{"compound": "ordered TlGaSe0.5Te1.5", "space_group": "Fmm2, No. 42", "method": "DFT (PBE)", "unit cell volume (32 atoms) [Å³]": 1002}
{"compound": "Ni2TiO4", "space_group": "Fd-3m", "method": "r2SCAN+U", "unit cell volume [Å³]": 582.4, "number of formula units Z": 8}
{"compound": "InK2F5", "space_group": "P4/mmm, No. 123", "method": "r2SCANh", "unit cell volume (8 atoms) [Å³]": 154.8, "volume per atom [Å³]": 19.35}
{"compound": "WTa2GeSi4", "space_group": "Pmm2, No. 25", "method": "MACE-MPA-0 (machine-learned potential)", "unit cell volume [Å³]": 123.5, "number of formula units Z": 1}
{"compound": "ordered Cd0.5Zn0.5S", "space_group": "P-4m2, No. 115", "method": "r2SCAN meta-GGA", "unit cell volume (4 atoms) [Å³]": 89.38, "volume per atom [Å³]": 22.34}
{"compound": "Er2CuGe4O12", "space_group": "P-1", "method": "r2SCAN meta-GGA", "unit cell volume [Å³]": 246.8, "number of atoms in the cell": 19}
{"compound": "Sr4Te3", "space_group": "R-3m, No. 166", "method": "PET-OMat-S (machine-learned potential)", "unit cell volume (hexagonal axes, 21 atoms) [Å³]": 881.2}
{"compound": "Hf6C5", "space_group": "C2/m, No. 12", "method": "r2SCAN meta-GGA", "unit cell volume (Z = 2) [Å³]": 300.3}
{"compound": "Ba2S3", "space_group": "I4_1md, No. 109", "method": "PBEsol+D3(BJ)", "unit cell volume [Å³]": 534.2, "number of formula units Z": 4, "volume per atom [Å³]": 26.71}
{"compound": "BaCdO2", "space_group": "P3121", "method": "MACE-MPA-0+D3(BJ) (machine-learned potential)", "unit cell volume (12 atoms) [Å³]": 241.0}
{"compound": "TiW2CN2", "space_group": "Amm2", "method": "PET-OMAD-S (machine-learned potential)", "unit cell volume (Z = 2) [Å³]": 120.2}
{"compound": "In2Ru8NbSc5", "space_group": "P2/m, No. 10", "method": "MACE-MPA-0 (machine-learned potential)", "unit cell volume (Z = 1) [Å³]": 265.4}